Simulation summary

Task: estimate the DFT-r2SCAN result for TiAu4In (Pmmm).
Answer: conventional cell volume 107.5 Å³, number of formula units Z 1 and volume per atom 17.91 Å³

Task: estimate the DFT-PBE result for Th2Pd (I4/mcm).
Answer: conventional cell volume 321.0 Å³ and number of atoms in the cell 12

Q: What does PBE+D3(BJ) give for mercuric sulfate (F-43m)?
A: The conventional cell volume is 622.4 Å³, the number of atoms in the cell is 24 and the volume per atom is 25.93 Å³.

Q: What does DFT-r2SCAN give for cesium nitrite (Imm2)?
A: The conventional cell volume is 203.1 Å³ and the number of atoms in the cell is 8.

Task: estimate the rev-vdW-DF2 result for K2Ta3I9 (C2/m).
Answer: conventional cell volume 2006 Å³ and number of formula units Z 4

Task: estimate the DFT-PBE result for PtNiSi2 (Pmc21).
Answer: conventional cell volume (Z = 2) 110.1 Å³ and volume per atom 13.76 Å³

Q: What does HSEsol give for MgCdZn2Se4 (I-42m)?
A: The conventional cell volume is 392.3 Å³, the number of formula units Z is 2 and the volume per atom is 24.52 Å³.

Task: estimate the PBEsol+U result for HfZrO4 (I-4m2).
Answer: conventional cell volume (12 atoms) 168.8 Å³ and volume per atom 14.07 Å³

Task: estimate the DFT-r2SCAN result for UCoGe (P63/mmc).
Answer: conventional cell volume (6 atoms) 107.9 Å³

Q: What does DFT-PBEsol give for tetragonal Heusler FeRh2Sn (remark: not the ground state)?
A: The conventional cell volume (8 atoms) is 116.8 Å³.

Task: estimate the DFT-PBE result for Zn3In2S6 (P3m1).
Answer: conventional cell volume (11 atoms) 245.1 Å³

Task: estimate the r²SCAN+rVV10 result for Ba8In8O19 (Cm).
Answer: conventional cell volume 1201 Å³ and number of atoms in the cell 70